{"compound": "HfCl4", "space_group": "P2/c", "method": "PBE+D3(BJ)", "unit cell volume (10 atoms) [Å³]": 272.8}
{"compound": "LaRhSn2", "space_group": "Cmcm", "method": "SevenNet-l3i5 (machine-learned potential)", "cell volume V [Å³]": 405.5, "number of formula units Z": 4}
{"compound": "AlSc2N3", "space_group": "C2/m", "method": "r2SCAN", "volume of the conventional unit cell [Å³]": 124.7, "number of formula units Z": 2}
{"compound": "Hf2PtGa2", "space_group": "C2/m", "method": "r2SCAN", "unit cell volume [Å³]": 357.1, "number of atoms in the cell": 20}
{"compound": "Pd2CuAl4", "space_group": "P4/mmm", "method": "r2SCAN", "cell volume (Z = 1) [Å³]": 105.7}
{"compound": "In2PdSn", "space_group": "P3m1", "method": "PBE", "cell volume [Å³]": 95.69, "number of atoms in the cell": 4}
{"compound": "51R-SiC", "method": "EDIP (force field)", "unit cell volume (hexagonal axes, 102 atoms) [Å³]": 1058}
{"compound": "Rb2ZrO3", "space_group": "Cmcm", "method": "r2SCAN", "unit cell volume (Z = 4) [Å³]": 507.8, "volume per atom [Å³]": 21.16}
{"compound": "CoIr2", "space_group": "P-3m1", "method": "optB86b-vdW", "unit cell volume [Å³]": 39.85, "number of atoms in the cell": 3}
{"compound": "Cd2Ni3O8", "space_group": "C2/m", "method": "r²SCAN+rVV10", "unit cell volume (26 atoms) [Å³]": 276.4}
{"compound": "Ta3Cr3N", "space_group": "Fd-3m", "method": "r2SCAN", "volume of the unit cell (Z = 16) [Å³]": 1484}
{"compound": "Ca5Mn4O10", "space_group": "C2/m", "method": "r²SCAN+U", "unit cell volume [Å³]": 483.0, "number of formula units Z": 2}